Calculated properties

When As2 Co1 Zr2 (space group P63/mmc, no. 194) is calculated with PBEsol, the cell volume V (Z = 2) is 168.7 Å³.
We ran r2SCAN+rVV10 on C21H13BF2N2S (space group P-1, no. 2) and found that its unit cell volume is 802.4 Å³ and its number of formula units Z is 2.
When PbIn2O5 (space group Cmcm) is calculated with r2SCAN, the volume of the unit cell (Z = 4) is 478.4 Å³ and the volume per atom is 14.95 Å³.
When Co2 Cu1 Zr3 (space group P4/mmm, no. 123) is calculated with r2SCAN, the conventional cell volume is 97.67 Å³ and the number of atoms in the cell is 6.
When Ru1 Te3 V1 (space group P21/m, no. 11) is calculated with r2SCAN+rVV10, the volume of the conventional unit cell is 252.6 Å³, the number of atoms in the cell is 10 and the volume per atom is 25.26 Å³.
When Cs2AgBiCl6 double perovskite (space group Fm-3m) is calculated with rVV10, the unit cell volume is 1266 Å³ and the number of formula units Z is 4.
We ran r2SCAN+D3(BJ) on TiTa6Nb2 (space group P-3m1) and found that its unit-cell volume (9 atoms) is 158.7 Å³.
We ran HSE06+D3 on Al2 Cd1 S3 Se1 (space group Pnma, no. 62) and found that its volume of the unit cell (Z = 4) is 637.6 Å³ and its volume per atom is 22.77 Å³.
When Ga1 In1 N3 Y1 (space group P21, no. 4) is calculated with HSE06, the cell volume is 175.4 Å³ and the number of atoms in the cell is 12.
When O4 Sn1 Ti1 (space group P-421m, no. 113) is calculated with r2SCAN+U, the volume of the conventional unit cell is 135.4 Å³ and the number of atoms in the cell is 12.
When N4 Nb1 Ta2 V1 (space group P4mm, no. 99) is calculated with r2SCAN+rVV10 (remark: not the ground state; doubtful), the cell volume V (Z = 1) is 81.48 Å³ and the volume per atom is 10.18 Å³.
We ran PET-OMAD-S (machine-learned potential) on Au1 Br4 K5 (space group C2/m, no. 12) and found that its cell volume V (20 atoms) is 708.7 Å³.
We ran rev-vdW-DF2 on hexagonal HfRuP and found that its cell volume V (9 atoms) is 135.1 Å³.
We ran r2SCAN+rVV10 on O7 Ru1 Te1 Ti1 (space group P212121, no. 19) and found that its volume of the unit cell is 436.0 Å³, its number of atoms in the cell is 40 and its volume per atom is 10.90 Å³.
When β-BeO is calculated with Tersoff (force field), the volume of the unit cell is 63.47 Å³ and the number of formula units Z is 4.
We ran r2SCAN on CaLa2Sn (space group P4/mmm) and found that its unit-cell volume is 128.5 Å³, its number of atoms in the cell is 4 and its volume per atom is 32.12 Å³.
When CoCuSn (space group P63/mmc) is calculated with SevenNet-0 (machine-learned potential), the unit cell volume is 88.63 Å³ and the number of atoms in the cell is 6.
When Ge2 Pd1 Rb6 (space group R-3m, no. 166) is calculated with r2SCAN, the unit cell volume (hexagonal axes) is 1098 Å³ and the number of formula units Z is 3.
When Bi2 Pb1 S4 (space group R-3m, no. 166) is calculated with r2SCAN+rVV10, the conventional cell volume (hexagonal axes, 21 atoms) is 548.9 Å³ and the volume per atom is 26.14 Å³.
When B4 Er3 Rh1 (space group Pmmm, no. 47) is calculated with PBEsol, the unit cell volume (Z = 1) is 106.2 Å³ and the volume per atom is 13.27 Å³.
We ran MACE-MPA-0 (machine-learned potential) on Mg1 Te1 (space group R3m, no. 160) and found that its unit cell volume (hexagonal axes, 18 atoms) is 618.7 Å³ and its volume per atom is 34.37 Å³.
We ran r2SCAN on rock-salt CaTe (space group Fm-3m) and found that its conventional cell volume (8 atoms) is 260.8 Å³.
We ran r2SCAN+rVV10 on LiUO2(BO3) (space group P-1) and found that its cell volume V is 207.0 Å³ and its number of atoms in the cell is 16.
We ran r2SCAN+rVV10 on Be1 Cs1 Li1 O2 (space group Pbcm, no. 57) and found that its volume of the conventional unit cell is 314.2 Å³ and its number of atoms in the cell is 20.